Calculated properties

[DFT-r2SCAN] Os₂Sr₆ON₆ (R-3): O quadrupolar coupling constant CQ (absolute value) = 0.240 MHz, maximum oxygen nuclear quadrupole resonance (NQR) frequency = 0.072 MHz, principal EFG component Vzz at the N site = 2.19 ×10²¹ V/m², N quadrupolar asymmetry parameter ηQ = 0.57, N quadrupolar coupling constant CQ (absolute value) = 1.08 MHz, maximum nitrogen nuclear quadrupole resonance (NQR) frequency = 0.967 MHz
[DFT-r2SCAN] Cm₃CoAl₃Ge₂ (P-62m): Al quadrupolar coupling constant CQ (absolute value) = 9.18 MHz, maximum aluminum nuclear quadrupole resonance (NQR) frequency = 2.75 MHz, principal EFG component Vzz at the Ge site = -11.0 ×10²¹ V/m², Ge quadrupolar asymmetry parameter ηQ = 0.00, Ge quadrupolar coupling constant CQ (absolute value) = 52.1 MHz, maximum germanium nuclear quadrupole resonance (NQR) frequency = 8.69 MHz
[r²SCAN+U] MnCrTi₃P₆O₂₄ (P1): Cr quadrupolar coupling constant CQ (absolute value) = 24.7 MHz, maximum chromium nuclear quadrupole resonance (NQR) frequency = 13.4 MHz
[r²SCAN+U+rVV10] NaMo2O2Cl6 (C2/m): Mo quadrupolar coupling constant CQ (absolute value) = 9.18 MHz, maximum molybdenum nuclear quadrupole resonance (NQR) frequency = 2.70 MHz, principal EFG component Vzz at the O site = -1.18 ×10²¹ V/m², O quadrupolar asymmetry parameter ηQ = 0.21, O quadrupolar coupling constant CQ (absolute value) = 0.731 MHz, maximum oxygen nuclear quadrupole resonance (NQR) frequency = 0.217 MHz
[DFT-r2SCAN] AlZnSr₂ (Amm2): Al quadrupolar coupling constant CQ (absolute value) = 6.68 MHz, maximum aluminum nuclear quadrupole resonance (NQR) frequency = 1.83 MHz
[DFT-r2SCAN] GaNi₂LaSb (P4/nmm): Ga quadrupolar coupling constant CQ (absolute value) = 4.31 MHz, maximum gallium nuclear quadrupole resonance (NQR) frequency = 2.16 MHz, principal EFG component Vzz at the Sb site = 5.14 ×10²¹ V/m², Sb quadrupolar asymmetry parameter ηQ = 0.00, Sb quadrupolar coupling constant CQ (absolute value) = 67.5 MHz, maximum antimony nuclear quadrupole resonance (NQR) frequency = 20.3 MHz
[DFT-r2SCAN] RhV₂Ti₂ (I4/mmm): V quadrupolar coupling constant CQ (absolute value) = 3.97 MHz, maximum vanadium nuclear quadrupole resonance (NQR) frequency = 0.848 MHz, principal EFG component Vzz at the Rh site = -5.43 ×10²¹ V/m², Rh quadrupolar asymmetry parameter ηQ = 0.18
[DFT-r2SCAN] Al₃Cu₂NiSc₃ (P-62m): Ni quadrupolar coupling constant CQ (absolute value) = 12.8 MHz, maximum nickel nuclear quadrupole resonance (NQR) frequency = 6.41 MHz, principal EFG component Vzz at the Cu site = 4.92 ×10²¹ V/m², Cu quadrupolar asymmetry parameter ηQ = 0.00, Cu quadrupolar coupling constant CQ (absolute value) = 26.2 MHz, maximum copper nuclear quadrupole resonance (NQR) frequency = 13.1 MHz
[r²SCAN+rVV10] C₆H₅Cl₂NaO₄S (P2₁/c): S quadrupolar coupling constant CQ (absolute value) = 1.31 MHz, maximum sulfur nuclear quadrupole resonance (NQR) frequency = 0.668 MHz
[r²SCAN+U+rVV10] Fe₂AgI₆Cl₂ (P-3): I quadrupolar coupling constant CQ (absolute value) = 618 MHz, maximum iodine nuclear quadrupole resonance (NQR) frequency = 167 MHz, principal EFG component Vzz at the Cl site = 9.74 ×10²¹ V/m², Cl quadrupolar asymmetry parameter ηQ = 0.00, Cl quadrupolar coupling constant CQ (absolute value) = 19.2 MHz, maximum chlorine nuclear quadrupole resonance (NQR) frequency = 9.62 MHz
[r²SCAN+rVV10] C₂₀H₈Br₂O₂ (P2₁/c): Br quadrupolar coupling constant CQ (absolute value) = 550 MHz, maximum bromine nuclear quadrupole resonance (NQR) frequency = 275 MHz
[DFT-r2SCAN] CaZrTaIr2 (I-4m2): Zr quadrupolar coupling constant CQ (absolute value) = 50.3 MHz, maximum zirconium nuclear quadrupole resonance (NQR) frequency = 15.1 MHz, principal EFG component Vzz at the Ta site = 20.6 ×10²¹ V/m², Ta quadrupolar asymmetry parameter ηQ = 0.00, Ta quadrupolar coupling constant CQ (absolute value) = 1579 MHz, maximum tantalum nuclear quadrupole resonance (NQR) frequency = 338 MHz